Calculated properties

Crystal  Symmetry  System  Theory  Phonon frequency at which cumulative κ_lat reaches 50% of the total [cm-1]  Phonon frequency at which cumulative κ_lat reaches 90% of the total [cm-1]
lanthanum oxide bromide  P4/nmm  evaluated at temperature T = 300 K  r2SCAN meta-GGA  62  329
barium tungsten oxide-II  -  evaluated at temperature T = 300 K  r2SCAN meta-GGA  42  315